Simulation summary

* ζ-Fe2N-type W₂C (010) grown on tetragonal Ta₂Ni (101): r²SCAN+rVV10 work of separation 5.78 J/m², shortest distance across 1.96 Å, contact potential 0.30 eV
* Al7BN8 (Cm), interstitial N: DFT-HSE06 emission width at 300 K (hole capture at charge -1) 0.81 eV